{"compound": "monoclinic Ga4Rh2Y3", "space_group": "C2/m", "method": "r2SCAN", "imaginary dielectric function ε_2 (interband only) at 0.5 eV": 65, "imaginary dielectric function ε_2 (interband only) at 0.75 eV": 46, "imaginary dielectric function ε_2 (interband only) at 1 eV": 40, "imaginary dielectric function ε_2 (interband only) at 1.25 eV": 31, "imaginary dielectric function ε_2 (interband only) at 1.5 eV": 24, "imaginary dielectric function ε_2 (interband only) at 2 eV": 16}
{"compound": "triclinic Ra2Te3", "space_group": "P-1", "method": "HSE06", "computed energy band gap [eV]": 1.61}
{"compound": "cubic La2O3", "space_group": "Ia-3", "system": "electrons", "method": "r2SCAN + spin-orbit coupling", "Seebeck coefficient at 300 K and a carrier concentration of 1e+18 cm⁻³ [μV K⁻¹]": -446, "Seebeck coefficient at 300 K and a carrier concentration of 1e+19 cm⁻³ [μV K⁻¹]": -252, "Seebeck coefficient at 300 K and a carrier concentration of 1e+20 cm⁻³ [μV K⁻¹]": -93}
{"compound": "LiGaSnO4", "space_group": "Imma", "method": "r2SCAN", "average electron effective mass [m_e]": 0.35}
{"compound": "tetragonal CoNiTeO6", "space_group": "P42nm", "method": "r2SCAN+U", "μ_0M_s [T]": 0.39}
{"compound": "Rb2MnTiS4", "space_group": "Fddd", "method": "r2SCAN+rVV10", "paramagnetic Curie temperature θ_p [K]": 15}
{"compound": "orthorhombic Ta2EuRaO7", "space_group": "Immm", "method": "r2SCAN", "unsigned on-site spin magnetic moment (Eu, w/ SOC) [μ_B]": 6.58}
{"compound": "monoclinic Mn3Ti", "space_group": "Cm", "method": "r2SCAN", "volume [Å³ per atom]": 14.1}
{"compound": "BaCr5Fe3", "space_group": "P-3m1", "method": "r2SCAN", "volume [Å³ per atom]": 17.8}
{"compound": "Ba0.5Sr1.5CuO3", "space_group": "Immm", "system": "random alloy", "method": "r2SCAN", "average magnitude of the local Cu spin moment (atomic spheres) [μ_B]": 0.44}
{"compound": "cubic CoCu3Se4", "space_group": "P-43m", "method": "r2SCAN", "remark": "metallic, and in good metals electrons carry most of the heat", "bulk modulus divided by modulus of rigidity": 1.93, "longitudinal sound velocity [km s⁻¹]": 3.32, "v_t [km s⁻¹]": 1.84, "average sound velocity [km s⁻¹]": 2.05, "Debye temperature θ_D [K]": 223, "glass limit of κ_lat [W/m·K]": 0.52}
{"compound": "tetragonal InYLa2", "space_group": "I4/mmm", "method": "r2SCAN", "In 5s PDOS per atom integrated over occupied states": 1.2, "band center ε_5s − E_F of occupied In states [eV]": -5.41, "In 5p PDOS per atom integrated over occupied states": 2.2, "band center ε_5p − E_F of occupied In states [eV]": -1.48}
{"compound": "monoclinic AuBiS2", "space_group": "Cm", "method": "r2SCAN+rVV10", "elastic modulus c11 [GPa]": 42.3, "elastic modulus c12 [GPa]": 20.5, "elastic modulus c13 [GPa]": 12.7, "elastic modulus c22 [GPa]": 92.6, "elastic modulus c23 [GPa]": 27.9, "elastic modulus c33 [GPa]": 38.4}
{"compound": "amorphous In0.59Hf0.24Si0.17Ox", "method": "r2SCAN+rVV10", "remark": "a learned potential made the glass", "ion-clamped dielectric constant": 3.90, "ε_s": 14.9}
{"compound": "orthorhombic Zn2CsHP2O8", "space_group": "Cmce", "method": "r2SCAN", "P 3p PDOS per atom integrated over occupied states": 1.1, "VBM-referenced center of mass of the occupied P 3p partial DOS [eV]": -4.99, "O 2p PDOS per atom integrated over occupied states": 5.1, "VBM-referenced center of mass of the occupied O 2p partial DOS [eV]": -2.83}
{"compound": "Nb2CS2 contact to monolayer MoSe2", "method": "r2SCAN+rVV10 with HSE06 band edges", "remark": "this method failed a lab check: a barrier's change between two contacts, against spectra", "n-type SBH [eV]": 1.659, "p-type SBH [eV]": 0.147}
{"compound": "FeO", "space_group": "C2/c", "system": "(10-1) surface, ending in FeO over FeO", "method": "r2SCAN+U", "empty surface state depth below E_C [eV]": 0.10, "average surface stress (f_xx + f_yy)/2 (positive in tension) [N/m]": 2.4}
{"compound": "monoclinic PtCo2", "space_group": "Cm", "method": "r2SCAN", "ρ × λ (worst axis) [×10⁻¹⁶ Ω m²]": 12.1, "charge-current spin polarization P_j [%]": 59}
{"compound": "Ca3LaNi2", "space_group": "C2/m", "method": "r2SCAN+rVV10", "area-normalized exfoliation energy [meV/Å²]": 64.2, "exfoliation energy [meV per atom]": 252, "exfoliation energy E_exf referenced to a more stable stacking sequence [meV/Å²]": 64.4, "density of states D(E_F) of the free-standing layer [per eV per atom]": 0.70, "monolayer WF [eV]": 2.94}
{"compound": "Sr2CuO3", "space_group": "Immm", "system": "(101) surface, ending in Sr over O, from the bulk band edges", "method": "r2SCAN", "remark": "The ionisation energy lies outside the usual range, so it may be wrong", "VBM depth below vacuum [eV]": 1.68}
{"compound": "RbLaCdTe3", "space_group": "Cmcm", "method": "r2SCAN+rVV10", "a-axis hole mass m_h,a [m_e]": 0.34, "b-axis hole mass m_h,b [m_e]": 1.5, "hole effective mass along the c axis [m_e]": 4.0}
{"compound": "Ta2Se3", "space_group": "P21/m", "method": "r2SCAN", "Ta 5d projected DOS at the Fermi level (states/eV per Ta atom)": 0.73, "Se 4p projected DOS at the Fermi level (states/eV per Se atom)": 0.12}
{"compound": "BaAl2Sb2O7", "space_group": "R32", "system": "Sb on Al's site, in the growth that favours it most", "method": "r2SCAN with HSE06 band edges", "remark": "further charges may be stable", "E_form at the VBM (q = +2) [eV]": -1.45, "E_form at the VBM (q = +1) [eV]": -0.36, "E_form at the VBM (q = 0) [eV]": 1.14}
{"compound": "wurtzite BeO", "space_group": "P63mc", "system": "(10-10) surface", "method": "r2SCAN+rVV10", "surface formation energy [J m⁻²]": 1.79}
{"compound": "β-GaCuO2", "system": "hole carriers", "method": "r2SCAN + spin-orbit coupling", "remark": "The undoped crystal's own electrons and holes change the coefficient by 10 μV/K or more up to 10²⁰ per cm³ at 600 K and up to 10²¹ at 900 K, and the second set's often at heavier doping and lower temperature too. Those values, of which some even have their sign reversed, hang on the gap, and on giving electrons and holes the same relaxation time. r2SCAN usually makes a gap too narrow. HSE06 gives these bands a gap of 1.53 eV; The holes are so heavy that they may hop rather than move in bands, which the calculation assumes", "highest power factor normalised by the relaxation time at 300 K [×10¹⁰ W/(m K² s)]": 7.0, "highest power factor normalised by the relaxation time at 600 K [×10¹⁰ W/(m K² s)]": 7.9, "highest power factor normalised by the relaxation time at 900 K [×10¹⁰ W/(m K² s)]": 5.8}
{"compound": "monoclinic Pb6Se5S", "space_group": "C2/m", "method": "r2SCAN+rVV10", "average volume of lead atoms by Bader partitioning [Å3]": 25.5, "average volume of selenium atoms by Bader partitioning [Å3]": 32.0, "average volume of sulfur atoms by Bader partitioning [Å3]": 28.9}
{"compound": "LaMg2Au2Ge2", "space_group": "R-3m", "method": "r2SCAN", "unsigned quadrupole coupling constant (QCC) of Mg [MHz]": 5.19, "highest NQR transition frequency for Mg [MHz]": 1.56, "EFG asymmetry parameter η at the Ge site": 0.00}
{"compound": "tetragonal CuNi14Cr", "space_group": "P4/mmm", "method": "r2SCAN", "formation energy per atom [eV atom⁻¹]": 0.03}
{"compound": "tetragonal Al5PtIr4", "space_group": "P4/mmm", "method": "r2SCAN", "modulus of elasticity in shear [GPa]": 108, "Young's modulus [GPa]": 281, "lateral contraction ratio ν": 0.30, "density ρ [g cm⁻³]": 13.4, "incompressibility K [GPa]": 238, "universal anisotropic index": 0.74}
{"compound": "rhombohedral Ga27Cs8Sb19", "space_group": "R3", "method": "r2SCAN+rVV10", "density ρ [g cm⁻³]": 5.73, "E_compound − E_competing phases [meV per atom]": -60, "cohesive energy per atom [eV atom⁻¹]": 2.98}
{"compound": "Ca5Ir3O12", "space_group": "P-62m", "system": "Fe substituting for Ir, 1 in 6", "method": "r2SCAN", "unit-cell edge length a [angstrom]": 9.372, "c-axis lattice parameter [angstrom]": 3.205, "average bond length at the dopant site (6 nearest neighbors) [angstrom]": 2.002, "atomic volume change ΔΩ/Ω_0 [%]": -0.087}
{"compound": "tetragonal AgFeO4", "space_group": "I-4", "method": "r2SCAN", "volume [Å³ per atom]": 14.0}